{"compound": "Ba2Ca3Fe2H13", "space_group": "R3m", "method": "DFT (r2SCAN)", "unit-cell volume (hexagonal axes) [Å³]": 769.8, "number of atoms in the cell": 60, "volume per atom [Å³]": 12.83}
{"compound": "orthorhombic Zr₂MgIn", "space_group": "Cmmm", "method": "DFT (r2SCAN)", "unit cell volume (Z = 2) [Å³]": 175.6}
{"compound": "YScRh2Te2", "space_group": "P-4m2", "method": "PET-OMat-S (machine-learned potential)", "unit cell volume [Å³]": 132.0, "number of atoms in the cell": 6, "volume per atom [Å³]": 22.00}
{"compound": "CsDySb2Te5", "space_group": "Pnma", "method": "r2SCAN+rVV10", "unit-cell volume [Å³]": 1317, "number of atoms in the cell": 36, "volume per atom [Å³]": 36.57}
{"compound": "tetragonal Cs₂RuClBr₅", "space_group": "I4mm", "method": "DFT (r2SCAN)", "cell volume [Å³]": 619.1, "number of atoms in the cell": 18, "volume per atom [Å³]": 34.40}
{"compound": "cubic CoSb₃", "space_group": "Im3̄", "method": "DFT (r2SCAN)", "conventional cell volume (32 atoms) [Å³]": 742.7}
{"compound": "monoclinic InGaBSb₃", "space_group": "Cc", "method": "PET-MAD-S 1.6 (machine-learned potential)", "unit-cell volume (24 atoms) [Å³]": 630.3, "volume per atom [Å³]": 26.26}
{"compound": "orthorhombic NbMoCSi", "space_group": "Pmn2₁", "method": "SevenNet-0 (machine-learned potential)", "cell volume V (Z = 2) [Å³]": 107.4, "volume per atom [Å³]": 13.43}
{"compound": "orthorhombic MoO₃", "space_group": "Pbcn", "method": "DFT-PBEsol", "unit cell volume [Å³]": 436.5, "number of atoms in the cell": 32}
{"compound": "cubic PtAu", "space_group": "Pm3̄m", "method": "hybrid DFT (HSE06)", "unit cell volume [Å³]": 32.71, "number of atoms in the cell": 2, "volume per atom [Å³]": 16.35}
{"compound": "cubic Mg₂Cu₆C", "space_group": "Fm3̄m", "method": "SCAN+rVV10", "conventional cell volume [Å³]": 433.0, "number of atoms in the cell": 36, "volume per atom [Å³]": 12.03}
{"compound": "HfZrTaSe6", "space_group": "Cm", "method": "PBE+D3(BJ)", "cell volume V (18 atoms) [Å³]": 413.7}
{"compound": "monoclinic RbO₃", "space_group": "P2₁", "method": "r2SCAN+rVV10", "conventional cell volume (Z = 2) [Å³]": 135.0}
{"compound": "Nb", "method": "GFN1-xTB (tight binding)", "unit cell volume (2 atoms) [Å³]": 38.21}
{"compound": "monoclinic NbV₂Al₃", "space_group": "C2/m", "method": "hybrid DFT (HSE06)", "unit-cell volume [Å³]": 178.4, "number of formula units Z": 2, "volume per atom [Å³]": 14.87}
{"compound": "TiSiO4", "space_group": "F-43m", "method": "PBE+U", "unit-cell volume [Å³]": 505.9, "number of formula units Z": 4}
{"compound": "trigonal SnTaS₃Se", "space_group": "P3m1", "method": "r2SCAN+rVV10", "volume of the unit cell (Z = 1) [Å³]": 132.0}
{"compound": "B1 FeO", "method": "DFT-PBE", "remark": "doubtful", "volume of the unit cell (8 atoms) [Å³]": 80.04}
{"compound": "trigonal TiMo₂Si₂C₅", "space_group": "P3m1", "method": "AM05", "volume of the conventional unit cell (10 atoms) [Å³]": 117.4}
{"compound": "cubic TeSe", "space_group": "F4̄3m", "method": "PET-OMAD-S (machine-learned potential)", "unit cell volume (Z = 4) [Å³]": 294.7, "volume per atom [Å³]": 36.83}
{"compound": "orthorhombic Cs₂PdS₂", "space_group": "Immm", "method": "DFT-PBEsol", "unit cell volume (10 atoms) [Å³]": 278.9, "volume per atom [Å³]": 27.89}
{"compound": "trigonal PdNi₃GeSi", "space_group": "P3m1", "method": "PET-OMat-S (machine-learned potential)", "volume of the conventional unit cell (Z = 1) [Å³]": 73.93}
{"compound": "rhombohedral Ba₄Ti₃V(BO₃)₈", "space_group": "R3̄c", "method": "r2SCAN+rVV10", "cell volume (hexagonal axes, Z = 6) [Å³]": 2832}
{"compound": "monoclinic C₄H₁₀N₄O₂", "space_group": "P2₁/c", "method": "rVV10", "volume of the unit cell [Å³]": 319.5, "number of atoms in the cell": 40}
{"compound": "monoclinic B₄AlSbAs₄", "space_group": "Cm", "method": "PET-OMAD-S (machine-learned potential)", "volume of the conventional unit cell (Z = 2) [Å³]": 321.4}
{"compound": "Al", "method": "DFT-PBEsol", "cell volume [Å³]": 64.68, "number of atoms in the cell": 4}
{"compound": "monoclinic Ba₂SiTe₄", "space_group": "P2₁/m", "method": "DFT-PBE", "unit cell volume [Å³]": 538.4, "number of atoms in the cell": 14, "volume per atom [Å³]": 38.46}
{"compound": "zinc-blende SiGe", "space_group": "F4̄3m", "method": "PET-MAD-S 1.6 (machine-learned potential)", "cell volume [Å³]": 171.3, "number of formula units Z": 4}
{"compound": "CaNiMnGe2", "space_group": "I-4m2", "method": "DFT (r2SCAN)", "cell volume V [Å³]": 174.1, "number of atoms in the cell": 10}
{"compound": "LiV2O5", "space_group": "Pmn21", "method": "r2SCAN+U", "unit-cell volume (Z = 2) [Å³]": 188.8}
{"compound": "hexagonal Ni₂Si", "method": "AM05", "volume of the conventional unit cell [Å³]": 63.69, "number of formula units Z": 2, "volume per atom [Å³]": 10.61}
{"compound": "monoclinic TaWV₂C₄", "space_group": "C2/m", "method": "PET-OMat-S (machine-learned potential)", "unit-cell volume (Z = 2) [Å³]": 160.0}